First-principles data

Ca<sub>2</sub>CuIn<sub>8</sub> (P4/mmm, No. 123); r²SCAN; cell volume (11 atoms): 267.3 Å³
CoWP (Pnma, No. 62); r²SCAN; unit cell volume (12 atoms): 143.5 Å³
In2AlN3 (P3m1); LDA; unit cell volume: 81.22 Å³; number of formula units Z: 1
BiAlWO<sub>6</sub> (Pna2<sub>1</sub>, No. 33); r²SCAN; unit-cell volume (Z = 4): 419.8 Å³
CdAlPSe (R3m, No. 160); WC; unit cell volume (hexagonal axes, 12 atoms): 287.3 Å³
Hf<sub>2</sub>Cu<sub>2</sub>Ga<sub>3</sub> (Cmcm, No. 63); r²SCAN; unit cell volume: 446.6 Å³; number of formula units Z: 4
diamond-cubic Ge; BEEF-vdW; volume of the unit cell (8 atoms): 195.4 Å³
InGaAlAs3 (P3m1); GFN1-xTB (tight binding); cell volume V (Z = 1): 143.1 Å³
AgIn<sub>2</sub>AsSe<sub>2</sub> (I-4m2, No. 119); r²SCAN; unit cell volume (Z = 2): 339.0 Å³; volume per atom: 28.25 Å³
Gd<sub>2</sub>Ni<sub>2</sub>In (Cmmm, No. 65); r²SCAN; volume of the unit cell: 207.0 Å³; number of atoms in the cell: 10
Cd<sub>6</sub>HgSe<sub>3</sub>Te<sub>4</sub> (R3m, No. 160); PBEsol; unit cell volume (hexagonal axes): 1326 Å³; number of formula units Z: 3
CoIr<sub>2</sub>Ni<sub>3</sub>GeSi<sub>5</sub> (Pmm2, No. 25); PBEsol; unit-cell volume: 147.1 Å³; number of formula units Z: 1
TeCl4 (C2/c); optB86b-vdW; conventional cell volume: 2347 Å³; number of atoms in the cell: 80; volume per atom: 29.34 Å³
YInSe2S (Cm); HSE06+D3; unit cell volume (20 atoms): 554.8 Å³
NbC (R-3m); r²SCAN; conventional cell volume (hexagonal axes): 209.3 Å³; number of formula units Z: 9
LaScP (I4/mmm); PBEsol; volume of the conventional unit cell: 270.9 Å³; number of atoms in the cell: 12